Q: What does r²SCAN give for NbAg (P4/nmm)?
A: The unit cell volume is 141.7 Å³ and the number of formula units Z is 4.

Q: What does r²SCAN give for Cd₃HgS₄ (Pmn2₁)?
A: The conventional cell volume is 410.3 Å³, the number of formula units Z is 2 and the volume per atom is 25.64 Å³.

Task: estimate the PET-OMat-S (machine-learned potential) result for wurtzite aluminum phosphide.
Answer: volume of the conventional unit cell (Z = 2) 83.54 Å³ and volume per atom 20.89 Å³

Task: estimate the GGA-PBEsol result for barium zincate (P3₁21).
Answer: unit cell volume 197.4 Å³ and number of formula units Z 3

Task: estimate the r²SCAN result for Li₂SnGeO₄ (Cm).
Answer: cell volume 194.4 Å³ and number of formula units Z 2

Task: estimate the GGA-PBE result for lithium niobate (P6₃).
Answer: unit cell volume (10 atoms) 102.8 Å³ and volume per atom 10.28 Å³

Q: What does r²SCAN give for Pm₃Pd₂₀P₇ (Fm3̄m)?
A: The cell volume V (120 atoms) is 1903 Å³.

Q: What does BEEF-vdW give for α-K₂Hg₃Sn₂S₈?
A: The unit cell volume (Z = 4) is 1815 Å³.